First-principles data

Within DFT (PBE), Ti2Sc3Ge3 (P6_3/mcm) is found to have a volume of the unit cell of 294.2 Å³ and a number of formula units Z of 2.
Within DFT (r2SCAN), SrCa2SbBO3 (P63/mmc) is found to have a unit cell volume (Z = 2) of 308.8 Å³.
Within HISS, LuGeSi (Cmcm) is found to have a unit cell volume of 231.1 Å³ and a number of formula units Z of 4.
Within DFT (r2SCAN), AlHfC2 (P4/mmm) is found to have a conventional cell volume (4 atoms) of 45.65 Å³.
Within DFT (r2SCAN), Sn5GaSr (Cmc2_1) is found to have a cell volume (28 atoms) of 870.8 Å³.
Within MACE-MPA-0 (machine-learned potential), Ir7CoZn4 (C2) is found to have a conventional cell volume of 335.9 Å³ and a number of atoms in the cell of 24.
HfSc2N (P3m1) was studied in DFT (r2SCAN), where its volume of the conventional unit cell (12 atoms) equals 208.8 Å³ and its volume per atom equals 17.40 Å³.
Within hybrid DFT (HSE06), Ag7Cu2 (P-31m) is found to have a conventional cell volume of 149.2 Å³ and a number of formula units Z of 1.
Within MACE-MPA-0 (machine-learned potential), gray antimony (Sb) is found to have a unit cell volume (hexagonal axes, 6 atoms) of 194.2 Å³ and a volume per atom of 32.37 Å³.
Within PET-OMat-S (machine-learned potential), HfBaP2 (R-3m) is found to have a unit cell volume (hexagonal axes, Z = 3) of 296.8 Å³ and a volume per atom of 24.73 Å³.
Within DFT (r2SCAN), Ag3RbBr4 (I-42m) is found to have a volume of the unit cell of 481.3 Å³ and a number of atoms in the cell of 16.
perovskite barium zirconium sulfide (Pnma) was studied in DFT (PBEsol), where its unit-cell volume (Z = 4) equals 486.9 Å³.
SnFeRu2 (Fm-3m) was studied in SevenNet-l3i5 (machine-learned potential), where its unit cell volume equals 236.1 Å³ and its number of formula units Z equals 4.
Within DFT (r2SCAN), PdDyGe (Imm2) is found to have a volume of the conventional unit cell of 694.4 Å³, a number of formula units Z of 12 and a volume per atom of 19.29 Å³.
Within DFT (PBE), ZnRbP (P6_3/mmc) is found to have a unit-cell volume (Z = 2) of 161.4 Å³.
NiTiGeSi (Pmn2_1) was studied in DFT (r2SCAN), where its unit cell volume (8 atoms) equals 108.9 Å³.
Within SCAN, GaIn2P3 (I-4m2) is found to have a cell volume V of 283.8 Å³ and a number of formula units Z of 2.
Within r²SCAN+rVV10, AuMnTe2 (P2_1/m) is found to have a volume of the conventional unit cell of 223.4 Å³, a number of atoms in the cell of 8 and a volume per atom of 27.93 Å³.
Within PET-OMAD-S (machine-learned potential), GaAlSc4Y2N8 (Cmmm) is found to have a unit-cell volume (32 atoms) of 368.8 Å³.
CrRbF4 (P4/mmm) was studied in DFT (r2SCAN), where its unit cell volume equals 93.48 Å³ and its number of atoms in the cell equals 6.
Within DFT (PBEsol), LaPdSiGe (Amm2) is found to have a cell volume of 317.7 Å³ and a number of formula units Z of 4.
Within PET-OMat-S (machine-learned potential), CSi9 (R3m) is found to have a conventional cell volume (hexagonal axes) of 551.0 Å³ and a number of atoms in the cell of 30.
Within r²SCAN+rVV10, Al2CaSe4 (Ama2) is found to have a volume of the unit cell of 700.6 Å³ and a number of formula units Z of 4.
Within DFT (PBEsol), CuLa3N3 (P4/mmm) is found to have a unit-cell volume (7 atoms) of 120.6 Å³ and a volume per atom of 17.23 Å³.